{"formula": "ordered Mg₀.₇₅Cd₀.₂₅Ag", "sg": "Im-3m", "xc": "DFT (PBE)", "unit-cell volume [Å³]": 300.1, "number of atoms in the cell": 16}
{"formula": "PtAg5", "sg": "P4/mmm", "xc": "r2SCAN meta-GGA", "unit-cell volume (Z = 1) [Å³]": 101.0}
{"formula": "CdCl2-type cobalt chloride", "xc": "r2SCAN+rVV10", "unit-cell volume (hexagonal axes) [Å³]": 200.8, "number of formula units Z": 3}
{"formula": "Be₃NiO₅", "sg": "Cmc2₁", "xc": "r2SCAN meta-GGA", "unit-cell volume (Z = 4) [Å³]": 269.6}
{"formula": "CaAu₂Si₂", "sg": "Fmmm", "xc": "r2SCAN meta-GGA", "unit-cell volume [Å³]": 377.1, "number of formula units Z": 4, "volume per atom [Å³]": 18.85}
{"formula": "NiPd₆Al", "sg": "Cmmm", "xc": "r2SCAN meta-GGA", "unit-cell volume [Å³]": 230.1, "number of formula units Z": 2, "volume per atom [Å³]": 14.38}
{"formula": "Y₂ScN₃", "sg": "Immm", "xc": "MACE-MPA-0 (machine-learned potential)", "unit-cell volume (12 atoms) [Å³]": 164.9}
{"formula": "GaAl₂N₂P", "sg": "P2₁", "xc": "PET-OMAD-S (machine-learned potential)", "unit-cell volume (Z = 2) [Å³]": 159.6}
{"formula": "Ca3Lu2Ge5", "sg": "Cmcm", "xc": "r2SCAN meta-GGA", "unit-cell volume [Å³]": 917.6, "number of atoms in the cell": 40}
{"formula": "Sr₃Si₂As₄", "sg": "C2/c", "xc": "r2SCAN meta-GGA", "unit-cell volume (Z = 4) [Å³]": 976.3, "volume per atom [Å³]": 27.12}
{"formula": "CsKBr₂", "sg": "R-3m", "xc": "BLYP+D3", "unit-cell volume (hexagonal axes) [Å³]": 544.8, "number of formula units Z": 3, "volume per atom [Å³]": 45.40}
{"formula": "InAl₂PAs₂", "sg": "Imm2", "xc": "PBE+D3(BJ)", "unit-cell volume [Å³]": 282.9, "number of atoms in the cell": 12}
{"formula": "CaTiIr₂", "sg": "P4/mmm", "xc": "MACE-MPA-0 (machine-learned potential)", "unit-cell volume (4 atoms) [Å³]": 70.42, "volume per atom [Å³]": 17.61}
{"formula": "YMgGe", "sg": "P-62m", "xc": "r2SCAN meta-GGA", "unit-cell volume (9 atoms) [Å³]": 198.7, "volume per atom [Å³]": 22.08}
{"formula": "YRhSe₃", "sg": "Cmcm", "xc": "r2SCAN meta-GGA", "unit-cell volume [Å³]": 412.0, "number of atoms in the cell": 20}
{"formula": "YBi₄O₄Cl₇", "sg": "P-1", "xc": "HSE06+D3", "unit-cell volume (Z = 2) [Å³]": 665.6}